formula & symmetry & method & hole Fröhlich polaron binding energy [meV] & binding energy E$_{b}$ of the Frohlich electron polaron [meV] \\
\hline
Zn$_{3}$BeO$_{4}$ & Pmn2$_{1}$ & r2SCAN & 208 & 82 \\
monoclinic indium(II) selenide & - & r2SCAN & 13 & 12 \\
Ta3N5 & Cmcm & r2SCAN & 69 & 71 \\
MgHgSi$_{2}$P$_{4}$ & I$\bar{4}$ & r2SCAN & 13 & 10 \\
TeSe & P1 & r2SCAN & 4 & 2 \\